Simulation summary

NiSrF6 (space group R-3m) was studied in GW (G0W0@r2SCAN), where its theoretical Eg^dir equals 4.95 eV, its Z(VBM) equals 0.71, its quasiparticle renormalization factor Z at the CBM equals 0.72, its theoretical band gap including spin-orbit coupling equals 4.90 eV and its theoretical direct band gap with SOC equals 4.95 eV.
A neutral lithium interstitial defect in AlGa2B5N8 (space group Pm) (32-atom cell) was studied in PBEsol, where its total spin moment ms of the cell equals 1 μ_B and its maximum atom-resolved spin moment equals 0.064 μ_B.
Within r2SCAN+rVV10, a (111) slab of altaite (PbTe) (outermost layer half a layer of Pb, subsurface Te) is found to have a surface energy γ of 0.48 J m-2.
Pd3Sb2S2 (space group I213) was studied in r2SCAN, where its electronic DOS at the Fermi energy equals 0.23 per eV per atom.
Within r2SCAN, Ca4MgAl2Si3O14 (space group P1) is found to have a conduction-band effective mass of 0.49 mₑ.
CrGdTeO6 (space group P-31c) was studied in r2SCAN+U and HSE06, where its static k value equals 12.6.
Within r2SCAN+U, NiCu2O4 (space group C2/c) (at 600 K) is found to have an ω at 50% κph accumulation of 72 cm^-1 and an ω at 90% κph accumulation of 228 cm^-1.
Within vdW-DF3-opt2, CsCl-type ZnTm is found to have a compression modulus of 70 GPa. In experiments on it, the bulk modulus is 70.7 GPa (300 K).